Simulation summary

Cs2Sn(NH2)6 (P-3, trigonal), self-trapped hole (STH)
functional: r²SCAN+rVV10
trapping energy E_trap: 0.60 eV
Et − Ev: 1.69 eV
lattice deformation energy: 1.09 eV

intermetallic Hf5ZrRu4 (P4/mmm, tetragonal), Ru 3d XPS peak, reference: ruthenium, in space group 194
functional: r2SCAN
binding energy below the Fermi energy: 279.85 eV
core-level shift: -0.15 eV
core-level shift excluding final-state screening: -0.44 eV
core-hole screening contribution to the binding energy shift: 0.29 eV

Y2Pt4CdGa (P-3m1)
functional: PET-OMat-S (machine-learned potential)
enthalpy of formation: -0.94 eV per atom

carbon disulphide (P4_2/mnm, tetragonal)
functional: DD-r²SCANH
computed lowest direct bandgap: 5.781 eV

rubidium sodium silver arsenide (RbNa2Ag3As2) (R-3m, rhombohedral)
functional: HSE06
computed min. direct gap: 1.03 eV
computed band gap with SOC: 0.95 eV

cubic potassium hexachlorotellurate
functional: vdW-DF2
computed bandgap energy: 2.18 eV

YCo6Sn6 (P6/mmm)
functional: r2SCAN
σ_abs/V for a small spherical nanoparticle in water at λ = 400–700 nm: 11 μm²/μm³
σ_abs/V for a small spherical nanoparticle in water at λ = 700–1350 nm: 5.2 μm²/μm³

LiMgInMo3O12 (P-1, triclinic)
functional: r2SCAN
energy offset between the first and second valence bands: 0.04 eV